Ni12In2AlTe2 (I4mm) was studied in PBEsol, where its volume of the unit cell equals 452.2 Å³ and its number of atoms in the cell equals 34. Within PBEsol, monoclinic WP2 is found to have a unit cell volume of 173.3 Å³ and a number of formula units Z of 4. Within MACE-MPA-0 (machine-learned potential), tetragonal GeSiO4 (I-4) is found to have a unit cell volume of 195.3 Å³, a number of formula units Z of 2 and a volume per atom of 16.27 Å³. orthorhombic GaTaO4 (Cmmm) was studied in revTPSS, where its unit cell volume equals 132.9 Å³ and its number of atoms in the cell equals 12. Within r²SCAN, trigonal Sc9Sb3N8 (P-3m1) is found to have a unit-cell volume (20 atoms) of 283.8 Å³. Within AM05, cubic LuF3 (Pm-3m) is found to have a unit cell volume (4 atoms) of 78.24 Å³ and a volume per atom of 19.56 Å³. Within HSE06, rhombohedral CsRbSn2Br6 (R32) is found to have a conventional cell volume (hexagonal axes) of 1176 Å³ and a number of formula units Z of 3. monoclinic Y4Sn5Ge (C2/m) was studied in r²SCAN, where its volume of the conventional unit cell equals 530.6 Å³ and its number of formula units Z equals 2. Within r²SCAN, monoclinic CaAlSiBO6 (C2) is found to have a unit cell volume of 376.0 Å³, a number of formula units Z of 4 and a volume per atom of 9.400 Å³. hexagonal CsSc6Zr3Te12 (P-62m) was studied in r2SCAN+rVV10, where its volume of the conventional unit cell (22 atoms) equals 700.5 Å³. hexagonal Au3Ag3Sn2 (P-6m2) was studied in r2SCAN+rVV10, where its unit cell volume equals 148.7 Å³ and its number of formula units Z equals 1. Within PBEsol, A15 Nb3Ir is found to have a unit cell volume (Z = 2) of 133.5 Å³. monoclinic Co6Pd (C2/m) was studied in PET-OMat-S (machine-learned potential), where its cell volume equals 162.1 Å³, its number of formula units Z equals 2 and its volume per atom equals 11.58 Å³. Within r2SCAN+D3(BJ), rocksalt ZnS is found to have a volume of the conventional unit cell (Z = 4) of 127.1 Å³. Within PBEsol, rhombohedral Sc2Te3 (R-3c) is found to have a cell volume V (hexagonal axes, Z = 6) of 875.1 Å³. trigonal InSnSiSb (P3) was studied in r2SCAN+rVV10, where its unit cell volume equals 1964 Å³ and its number of atoms in the cell equals 64. Within PBEsol, trigonal Zr2O (P-3m1) is found to have a volume of the unit cell of 47.20 Å³ and a number of atoms in the cell of 3. Cr4Ga (I4/m) was studied in PBEsol, where its volume of the unit cell (Z = 2) equals 116.3 Å³. Within PBEsol, cubic Cs2YAgCl6 (Fm-3m) is found to have a unit-cell volume (Z = 4) of 1181 Å³. monoclinic KNaV2O6 (C2/c) was studied in r2SCAN+U, where its unit cell volume equals 657.2 Å³ and its number of atoms in the cell equals 40. Within rigid-ion Morse (force field), BaZn2O3 (Immm) (remark: doubtful: it relaxed to a cell whose proportions differ from the given one's by over 8%) is found to have a unit cell volume (12 atoms) of 154.6 Å³. Within LDA, trigonal ordered InSe0.75S0.25 (P3m1) is found to have a volume of the unit cell of 439.8 Å³, a number of atoms in the cell of 16 and a volume per atom of 27.49 Å³. tetragonal Pd5TlAs (P4/mmm) was studied in PBE, where its conventional cell volume equals 118.6 Å³ and its number of atoms in the cell equals 7. Within r2SCAN+D3(BJ), CsRb2KF4 (Imm2) is found to have a cell volume of 365.9 Å³ and a number of formula units Z of 2. Within r²SCAN, tetragonal Cs2AgF5 (P4/mmm) is found to have a cell volume V of 177.6 Å³, a number of atoms in the cell of 8 and a volume per atom of 22.19 Å³. Within r2SCAN+D3(BJ), HfTiSnSe5S (Cm) is found to have a unit cell volume (Z = 2) of 437.5 Å³. hexagonal LaMgAg (P-62m) was studied in r²SCAN, where its unit cell volume equals 237.0 Å³, its number of formula units Z equals 3 and its volume per atom equals 26.33 Å³. Within PET-OMat-S (machine-learned potential), trigonal GeSn5 (P3m1) is found to have a volume of the conventional unit cell (Z = 1) of 207.6 Å³ and a volume per atom of 34.60 Å³. rhombohedral InF3 (R-3c) was studied in PBEsol, where its unit cell volume (hexagonal axes, 24 atoms) equals 360.4 Å³ and its volume per atom equals 15.02 Å³. orthorhombic Co6CuAg (Pmm2) was studied in HSE12, where its volume of the conventional unit cell equals 106.7 Å³ and its number of atoms in the cell equals 8. Within BLYP, hexagonal ZnPt (P-6m2) is found to have a volume of the unit cell of 32.27 Å³ and a number of atoms in the cell of 2. orthorhombic Ba3Au2Al2 (Immm) was studied in r²SCAN, where its unit cell volume (Z = 2) equals 454.9 Å³.